Simulation summary

DFT-HSE06 gives Cs2PdBr2Cl2 (space group Cmmm) a computed band gap of 2.91 eV.
DFT-PBEsol gives the rhombohedral NdOF(0001) surface (space group R-3m) (19.5 Å thick) (remark: doubtful: the run may have ended in a false, metastable or unconverged electronic or spin state) a largest spin moment on one atom of 2.894 μB.
DFT-r2SCAN gives Sn5In2Ir5 (space group I4mm) a mean Bader basin volume (Ir) of 21.5 Å³, a mean Bader basin volume (In) of 17.9 Å³ and a mean Bader basin volume (Sn) of 19.2 Å³.
PET-OMat-S+D3(BJ) (machine-learned potential) gives Na substituting for Ba in Ba2LaRuO6 (space group P-1) (1 in 6) (remark: not the ground state) a substitution energy of 3.45 eV.
r²SCAN+rVV10 with HSE06 band edges predicts that a LaBr3(10-10)/AlInAs2(100) [zincblende (110)] junction has a valence offset (film less substrate) of -2.68 eV and a conduction offset (film less substrate) of 0.323 eV.
DFT-r2SCAN gives GaRu2CoSc4 (space group R-3m) an energy of formation of -0.55 eV per atom.
DFT-r2SCAN gives AuRhNiSc (space group Pmmm) a log moment slope with log volume of 1.26 and a hydrostatic bulk modulus of 170 GPa.
DFT-HSE06 predicts that RuGa2 (space group Fddd) (at 3 GPa) has a computed smallest direct gap of 1.560 eV.
DFT-r2SCAN gives glassy N35Zr65 (remark: a learned potential made the glass; some cells are partly ordered; not converged) a thermopower at 300 K of -0.8 μV/K.
DFT-r2SCAN predicts that Fe7W6 (space group R-3m) has a mean Bader charge (W) of 0.19 e and a mean Bader charge (Fe) of -0.17 e.
DFT-r2SCAN predicts that Pd6MgSi4 (space group P-6m2) has a colour CIELAB (L*) of 75, a colour CIELAB (a*) of 3, a colour CIELAB (b*) of -3 and a colour CIELAB (C*) of 4.
optPBE-vdW predicts that ordered Ca0.5Sr0.5S0.5Te0.5 (space group R3m) has a hole mass (harmonic mean over directions) of 0.433 m_e.
r²SCAN+rVV10 gives α-Hf(HPO4)2·H2O an electrons per atom (filled shells, O 2p) of 5.0 and a band centre from the valence band top (filled shells, O 2p) of -2.74 eV.
DD-r²SCANH gives Bi2ThLi2 (space group P-3m1) a computed smallest direct gap of 1.517 eV.
DFT-r2SCAN gives Rh4La3Ge4 (space group I-43m) a nearest neighbours (Rh–Ge) of 2.38 Å and a nearest neighbours (La–Ge) of 3.15 Å.
DFT-r2SCAN gives Ir9Ti2Sc (space group P4/mmm) a plasma frequency of 5.31 eV, a rms Fermi velocity of 4.20 ×10⁵ m/s, a resistivity times mean free path of 8.17 ×10⁻¹⁶ Ω m², a lowest plasma frequency of 4.76 eV, a highest plasma frequency of 5.56 eV and a resistivity times mean free path along best axis of 7.37 ×10⁻¹⁶ Ω m².